First-principles data

* hexagonal Pd2Al3 [P6_3/mmc, No. 194]: HSE unit cell volume 169.1 Å³, number of atoms in the cell 10
* rhombohedral AlNbO2 [R-3m, No. 166]: GGA-PBEsol unit cell volume (hexagonal axes) 125.4 Å³, number of atoms in the cell 12
* Heusler Pd2HfAl: RPBE volume of the conventional unit cell 272.0 Å³, number of atoms in the cell 16
* orthorhombic Ru2NiAgAl6 [Amm2, No. 38]: HISS cell volume V (Z = 2) 273.2 Å³
* tetragonal GeO2 [I4_1/amd, No. 141]: GGA-PBEsol unit cell volume (Z = 4) 126.2 Å³
* orthorhombic Hf4CO [Cmmm, No. 65]: r²SCAN cell volume V 189.3 Å³, number of formula units Z 2
* Re2AuGa [P4/mmm]: PET-OMat-S (machine-learned potential) unit cell volume 61.24 Å³, number of formula units Z 1, volume per atom 15.31 Å³
* orthorhombic Sr3RuO5 [Pcca, No. 54]: r²SCAN conventional cell volume (Z = 8) 1054 Å³
* ScTaO4 [Pmn21]: r²SCAN unit-cell volume 233.6 Å³, number of atoms in the cell 12
* CsKPbO3 [P21/m]: SevenNet-0 (machine-learned potential) unit cell volume (Z = 2) 262.5 Å³
* triclinic BaB2O4 [P-1, No. 2]: r²SCAN cell volume 167.6 Å³, number of atoms in the cell 14, volume per atom 11.97 Å³
* tetragonal Ag2CuSi [P4/mmm, No. 123]: vdW-DF3-opt1 volume of the conventional unit cell (4 atoms) 60.73 Å³, volume per atom 15.18 Å³
* zincblende SiC: MS2 volume of the unit cell 83.10 Å³, number of formula units Z 4
* Pb2AlTaO6 [P4/mmm]: MACE-MPA-0 (machine-learned potential) unit cell volume (Z = 1) 127.1 Å³
* tetragonal CdSnWO6 [P4_2nm, No. 102]: r2SCAN+rVV10 unit cell volume (Z = 2) 221.2 Å³
* tetragonal Cu2GaAlTe4 [I-4, No. 82]: GGA-PBE unit-cell volume 452.5 Å³, number of formula units Z 2
* tetragonal AuInSn [P4/nmm, No. 129]: r²SCAN unit cell volume (6 atoms) 146.9 Å³
* trigonal YLuO3 [P3m1, No. 156]: GGA-PBE unit-cell volume (5 atoms) 66.12 Å³
* rhombohedral In2B3NSb4 [R3m, No. 160]: r²SCAN unit cell volume (hexagonal axes) 618.4 Å³, number of formula units Z 3
* tetragonal Ni3Ga [I4/mmm, No. 139]: MS1 unit cell volume (Z = 2) 87.57 Å³
* monoclinic Li2ZnSiS2Te2 [C2, No. 5]: vdW-DF-C09 volume of the unit cell 368.3 Å³, number of formula units Z 2
* orthorhombic CsHoZnTe3 [Cmcm, No. 63]: r2SCAN+rVV10 cell volume (24 atoms) 845.3 Å³
* YZrCu4 [P4/mmm]: r²SCAN unit cell volume (6 atoms) 97.74 Å³, volume per atom 16.29 Å³
* KLiTe2 [P63/mmc]: GGA-PBEsol unit cell volume 270.1 Å³, number of atoms in the cell 8